Computed values

Mg2CuZnO4 in Amm2 by DFT-PBE → unit-cell volume 203.5 Å³, number of formula units Z 2
CBi in C2/m by r²SCAN+rVV10 → unit-cell volume 3685 Å³, number of atoms in the cell 160, volume per atom 23.03 Å³
Sr4H7 in P-43m by DFT-r2SCAN → unit-cell volume 202.7 Å³, number of atoms in the cell 11
Mo4Co3 in P6/mmm by PET-OMat-S (machine-learned potential) → unit-cell volume (Z = 1) 93.20 Å³
trirutile V2WO6 by r²SCAN+U → unit-cell volume 191.9 Å³, number of formula units Z 2
Nb3WMo6 in P21/m by DFT-PBEsol → unit-cell volume 318.7 Å³, number of formula units Z 2
Ca3SnBr8 in P3m1 by DFT (LDA) → unit-cell volume 361.7 Å³, number of atoms in the cell 12, volume per atom 30.14 Å³
FePtB in Fmmm by DFT-r2SCAN → unit-cell volume (24 atoms) 265.5 Å³, volume per atom 11.06 Å³
Mg2VI6 in P-31m by rVV10 → unit-cell volume 304.3 Å³, number of atoms in the cell 9
Sr3Mg2Ag2Bi4 in P-3m1 by DFT-PBEsol → unit-cell volume (Z = 1) 332.1 Å³
Ba2SnZrO6 in P4/mmm by PBEsol+U → unit-cell volume (Z = 1) 143.1 Å³
InAl3As3Sb in Cm by PET-MAD-S 1.6+D3(BJ) (machine-learned potential) → unit-cell volume 405.0 Å³, number of atoms in the cell 16
V3Re5B4 in Pm by DFT-r2SCAN → unit-cell volume (12 atoms) 132.7 Å³
TaV2Pt in Ama2 by DFT-r2SCAN → unit-cell volume (16 atoms) 241.3 Å³
NaLuO2 in R-3m by DFT-HSE06 → unit-cell volume (hexagonal axes, Z = 3) 158.6 Å³
spinel ZnGa2O4 in Fd-3m by DFT-HSE06 → unit-cell volume (Z = 8) 579.0 Å³, volume per atom 10.34 Å³
ScAu2GaSi in I4mm by DFT-r2SCAN → unit-cell volume (Z = 2) 180.6 Å³, volume per atom 18.06 Å³
gamma-Cu3Sn in Fm-3m by DFT-PBE → unit-cell volume 234.8 Å³, number of atoms in the cell 16
wurtzite beryllium selenide in P63mc by revPBE → unit-cell volume (Z = 2) 70.85 Å³
Tb4GaSbS9 in Aea2 by DFT-PBE → unit-cell volume (Z = 8) 2695 Å³
Rb2NaInI2Cl2 in P2/m by DFT-r2SCAN → unit-cell volume (Z = 1) 310.3 Å³
Cs2KSb in P63/mmc by r²SCAN+rVV10 → unit-cell volume (Z = 2) 394.2 Å³
Ir2PtGe7 in I4/mmm by DFT-r2SCAN → unit-cell volume (40 atoms) 680.4 Å³
LuFe2Ga2Al in P6/mmm by DFT-PBE → unit-cell volume (Z = 3) 284.8 Å³, volume per atom 15.82 Å³
RbC3O3 in C2/m by DFT-r2SCAN → unit-cell volume (28 atoms) 390.9 Å³
LaInN in P4/nmm by DFT-HSE06 → unit-cell volume 162.5 Å³, number of formula units Z 2
cubic perovskite rubidium tin iodide by WC → unit-cell volume (5 atoms) 237.0 Å³
LiAgTe2F10 in C2/c by r²SCAN+D4 → unit-cell volume (56 atoms) 784.0 Å³
ThOSe (thorium oxyselenide) in P4/nmm by DFT-r2SCAN → unit-cell volume 115.3 Å³, number of formula units Z 2
ScZrCu2 in Pm by DFT-r2SCAN → unit-cell volume (4 atoms) 69.40 Å³
Pd9PtBi2 in P4/mmm by DFT-r2SCAN → unit-cell volume 197.3 Å³, number of formula units Z 1
InTeF7 in P-1 by r²SCAN+rVV10 → unit-cell volume (Z = 2) 280.1 Å³, volume per atom 15.56 Å³